First-principles data

| compound | theory | remark | result |
|---|---|---|---|
| zircon-type HfSiO₄ (100) contacted by trigonal Co₂AlSi₂ (0001) | r²SCAN+rVV10 with HSE06 band edges | this method failed a lab check: a barrier's change between two metals on one substrate | Schottky barrier Φ_n 2.28 eV; Schottky barrier Φ_p 5.01 eV |
| P4/mmm FePt(001) on I-42d MgGeAs2(001) | r²SCAN+rVV10 with HSE06 band edges | this method failed a lab check: a barrier's change between two metals on one substrate | Schottky barrier Φ_n 1.38 eV; Schottky barrier Φ_p 0.13 eV |
| Ni2B on ZnSe(001) | r²SCAN with HSE06 band edges | this method failed its lab check | Schottky barrier Φ_n 1.38 eV; Schottky barrier Φ_p 0.91 eV |
| Cu (111) bonded to BaO-ended cubic perovskite-type BaZrO₃ (001) | r²SCAN+rVV10 with HSE06 band edges | - | Schottky barrier Φ_n 1.69 eV |